DFT results

## BiCu₂F₆ (C2/m)
r2SCAN results
net magnetization: 0.11 μB per atom

## Co₉GeSi₂ (Pmmn)
r2SCAN results
net magnetization: 1.09 μB per atom

## CaGa₂Ni (Cmcm)
r2SCAN results
net magnetization: 0.00 μB per atom

## Sc3ZrN (C2/m)
r2SCAN results
remark: the magnetic order is undecided
net magnetization: 0.15 μB per atom

## STe₃Ti₃ (P2₁/m)
r2SCAN results
net magnetization: 0.14 μB per atom

## Fe₂Pt₂V (C2/m)
r2SCAN results
remark: doubtful
net magnetization: 0.90 μB per atom

## BC₇Zr₈ (Fm-3m)
r2SCAN results
net magnetization: 0.00 μB per atom

## O₇S₂Si₄ (C2/c)
r2SCAN results
net magnetization: 0.00 μB per atom

## MnRu₂Sb (Fm-3m)
LDA results
net magnetization: 1.00 μB per atom

## CoO₄Rb₂ (Pnma)
r2SCAN+U results
net magnetization: 0.00 μB per atom

## AlLi₄O₆Ru (C2)
r2SCAN results
net magnetization: 0.00 μB per atom

## F₆Sn₂V (C2/c)
r2SCAN+U results
net magnetization: 0.00 μB per atom

## Co₄MgZn₈ (I4/mmm)
r2SCAN results
net magnetization: 0.43 μB per atom

## α-AlO₄P
r2SCAN results
net magnetization: 0.00 μB per atom

## O₃TiV (R3c)
r2SCAN+U results
net magnetization: 0.00 μB per atom

## ordered VI₀.₅Br₁.₅ (C2/m)
r2SCAN+U+rVV10 results
net magnetization: 0.00 μB per atom